Simulation summary

With r2SCAN, we obtain for Lu₂PdN₂ (lutetium palladium nitride) [I4/mmm] a conventional cell volume (Z = 2) of 140.3 Å³.

With r2SCAN, we obtain for Ba2SrCa2Ge2N6 [C2/m] a conventional cell volume (26 atoms) of 461.2 Å³ and a volume per atom of 17.74 Å³.

With r2SCAN, we obtain for CuNiWS4 [P-42c] a conventional cell volume (Z = 2) of 315.4 Å³.

With r2SCAN, we obtain for Sr3Au4Sn4 [Immm] a conventional cell volume (22 atoms) of 589.8 Å³.

Calculations on PbZn₄Te₅ (lead zinc telluride) [R3̄m] with PET-OMat-S (machine-learned potential) yield a conventional cell volume (hexagonal axes) of 787.1 Å³ and a number of formula units Z of 3.

Calculations on Sc₂CI₂ [P3̄m1] with rev-vdW-DF2 yield a conventional cell volume of 114.6 Å³ and a number of formula units Z of 1.

Calculations on PbHg3Te4 [P-43m] with SG4 yield a conventional cell volume (8 atoms) of 300.3 Å³.

With r2SCAN+rVV10, we obtain for Rb₂ZrBr₆ (rubidium zirconium bromide) [Fm3̄m] a conventional cell volume (36 atoms) of 1191 Å³.

With r2SCAN, we obtain for SrAl2Se4 [Cccm] a conventional cell volume of 759.1 Å³, a number of formula units Z of 4 and a volume per atom of 27.11 Å³.

Calculations on Ga₃Sb₂As [P1̄] with r2SCAN yield a conventional cell volume (Z = 2) of 323.5 Å³.

Calculations on VMn intermetallic [Pm3̄m] with PBE yield a conventional cell volume (2 atoms) of 23.85 Å³.

Calculations on YNiHgSi2 [I-4m2] with PBEsol yield a conventional cell volume (10 atoms) of 169.0 Å³.

With r2SCAN+U, we obtain for Sr₂CrMoO₆ (strontium chromium molybdenum oxide) [P2₁/c] a conventional cell volume of 241.2 Å³ and a number of atoms in the cell of 20.

With AM05, we obtain for calcite-type titanium borate [R3̄c] a conventional cell volume (hexagonal axes) of 277.0 Å³ and a number of atoms in the cell of 30.

With r2SCAN+rVV10, we obtain for SbBr3 [Cmcm] a conventional cell volume of 455.7 Å³ and a number of atoms in the cell of 16.

With PBE, we obtain for ZrHfO₄ (zirconium hafnium oxide) [P4̄m2] a conventional cell volume of 68.31 Å³ and a number of formula units Z of 1.

Calculations on TlIn₇S₈ (thallium indium sulfide) [R3m] with r2SCAN+rVV10 yield a conventional cell volume (hexagonal axes, Z = 3) of 1271 Å³.

With r2SCAN+rVV10, we obtain for iodine trifluoride [Pnma] a conventional cell volume (Z = 4) of 275.8 Å³.

With BLYP, we obtain for lawrencite (iron(II) chloride) (remark: it relaxed far from the starting structure) a conventional cell volume (hexagonal axes, Z = 3) of 357.2 Å³ and a volume per atom of 39.69 Å³.

Calculations on Hf₈CN₄ [R3̄m] with r2SCAN yield a conventional cell volume (hexagonal axes) of 562.0 Å³ and a number of formula units Z of 3.

Calculations on B2 NbRu with PBEsol yield a conventional cell volume (Z = 1) of 30.88 Å³.

With r2SCAN, we obtain for ThCr2Si2-type BaCo2As2 [I4/mmm] a conventional cell volume of 197.8 Å³ and a number of atoms in the cell of 10.

With PBEsol, we obtain for Zr₈Au₄ZnHg₃ intermetallic [Immm] a conventional cell volume of 619.0 Å³ and a number of formula units Z of 2.

Calculations on Y₂AuCu intermetallic [P4/mmm] with LDA yield a conventional cell volume of 82.80 Å³ and a number of atoms in the cell of 4.

With HSE06, we obtain for Li₂AlBSe₄ [I4̄] a conventional cell volume of 327.4 Å³ and a number of atoms in the cell of 16.

With r2SCAN+rVV10, we obtain for Ir₇PtBi₆Sb₃S₇ [R3] a conventional cell volume (hexagonal axes, 72 atoms) of 1429 Å³.

Calculations on Ba₃VO₅ (barium vanadium oxide) [I4/mcm] with PBE yield a conventional cell volume (Z = 4) of 640.4 Å³.

Calculations on Ag₃AsSe₄ [Pmn2₁] with r2SCAN+rVV10 yield a conventional cell volume (Z = 2) of 393.4 Å³.

With PBEsol, we obtain for thallous selenide [P3̄m1] a conventional cell volume of 92.54 Å³ and a number of formula units Z of 1.

With PBE, we obtain for Sc₂MnS₄Cl₂ [I4/mmm] a conventional cell volume of 512.6 Å³ and a number of formula units Z of 2.

With r2SCAN, we obtain for TaTiPtAl3 [P63mc] a conventional cell volume (12 atoms) of 185.0 Å³.

Calculations on Y₅PdTe₄ (yttrium palladium telluride) [I4/m] with r2SCAN yield a conventional cell volume of 575.6 Å³, a number of formula units Z of 2 and a volume per atom of 28.78 Å³.